Simulation summary

Task: estimate the r2SCAN meta-GGA result for Sc3Pt3Al8 [C2/m].
Answer: compression modulus 121 GPa

Task: estimate the r2SCAN meta-GGA result for CuInAl4S8 [R3m].
Answer: compression modulus 92 GPa

Task: estimate the MEAM (force field) result for Ni2MnFe [C2].
Answer: compression modulus 167 GPa

Q: What does r2SCAN meta-GGA give for Rb3CdB5O10 [P21/c]?
A: The compression modulus is 31 GPa.

Task: estimate the r²SCAN+U result for Mn2O(PO4) [C2/c].
Answer: compression modulus 137 GPa

Q: What does r2SCAN meta-GGA give for Ca5MgZn2 [I4/mcm]?
A: The compression modulus is 26 GPa.

Task: estimate the EAM (force field) result for PdAuAg [I4mm].
Answer: compression modulus 148 GPa

Task: estimate the r²SCAN+U result for Ni2Si(P2O7)2 [C2/c].
Answer: compression modulus 79 GPa

Experimentally, BaSnO3 (Pm-3m) has a bulk modulus of 146 GPa (cubic, ceramic).
Q: What does HSE06 hybrid DFT give for cubic BaSnO3 [Pm-3m]?
A: The compression modulus is 160 GPa.

Task: estimate the r²SCAN+rVV10 result for Na3YBr6 [P21/c].
Answer: compression modulus 21 GPa

Q: What does r2SCAN meta-GGA give for ZrNiGa [P-62m]?
A: The compression modulus is 154 GPa.

Q: What does PBEsol+D3(BJ) give for MgHg3S2Se2 [R3m]?
A: The compression modulus is 60 GPa.

Task: estimate the r2SCAN meta-GGA result for NaTlO2 [R-3m].
Answer: compression modulus 89 GPa

Measurements on CuAlS2 (I-42d) find a bulk modulus of 94 GPa (chalcopyrite).
Task: estimate the r2SCAN meta-GGA result for chalcopyrite CuAlS2.
Answer: compression modulus 88 GPa

Task: estimate the PET-OMat-S (machine-learned potential) result for SrPtSn3 [I4mm].
Answer: compression modulus 62 GPa

Q: What does r²SCAN+rVV10 give for ordered Mg0.25Hg0.75S [P-43m]?
A: The compression modulus is 61 GPa.

Q: What does r2SCAN meta-GGA give for TiNb2Ge [Cmcm]?
A: The compression modulus is 156 GPa.

Q: What does r2SCAN meta-GGA give for Y5Rh4Sn [P4/mmm]?
A: The compression modulus is 97 GPa.

Q: What does r2SCAN meta-GGA give for Ca8PdSn2 [C2/m]?
A: The compression modulus is 30 GPa.

Task: estimate the r2SCAN meta-GGA result for K5U2O4F9 [C2/c].
Answer: compression modulus 37 GPa

Task: estimate the PET-OMat-S (machine-learned potential) result for Sc3FeRh2 [P4/mmm].
Answer: compression modulus 124 GPa

Task: estimate the DFT (PBEsol) result for Ir2PdGa3 [P4/mmm].
Answer: compression modulus 208 GPa

Task: estimate the r2SCAN meta-GGA result for Y2Cu4AlSi3 [P-4m2].
Answer: compression modulus 120 GPa

Q: What does r²SCAN+rVV10 give for Hf2Pt2SnGe [P-4m2]?
A: The compression modulus is 162 GPa.